DFT results

NaCu$_3$O$_2$ in Ibam, No. 72 by HSE06 => unit cell volume (Z = 4) 313.7 Å³
Sn$_3$P$_4$O$_{12}$F$_6$ in P-1, No. 2 by r²SCAN+rVV10 => unit cell volume 375.8 Å³, number of atoms in the cell 25
KLaTi$_2$O$_6$ in P4/mmm, No. 123 by r²SCAN => unit-cell volume (10 atoms) 119.6 Å³
Fr$_2$NbAt$_6$ in I4/mmm, No. 139 by r²SCAN+rVV10 => cell volume 829.4 Å³, number of atoms in the cell 18